First-principles data

Compound, Symmetry, System, Theory, Result
BaCaBiPO6, #146, -, HSE06 hybrid DFT, theoretical direct band gap 4.425 eV; direction-averaged hole mass mh (harmonic mean) 1.328 m0
CsUO3Br, #11, +2% uniaxial strain parallel to [010], GGA-PBEsol, theoretical direct band gap 1.800 eV
ordered AlAs0.5Sb0.5, #31, at 1.5 GPa, DSH, theoretical direct band gap 1.410 eV
Mg4Cd2TeSe5, #1, -, HSE06 hybrid DFT, theoretical direct band gap 2.665 eV
CaSb2SnO6, #146, -, HSE06 hybrid DFT, theoretical direct band gap 4.386 eV
ThOsH6, #166, "+3% (10-10) biaxial strain, out-of-plane dimension fixed", r2SCAN meta-GGA, theoretical direct band gap 2.779 eV
Cs2SrGe2Se2S2, #12, -, DD-PBE0, theoretical direct band gap 1.722 eV
KCuO, #139, -, DD-r2SCANH, theoretical direct band gap 3.984 eV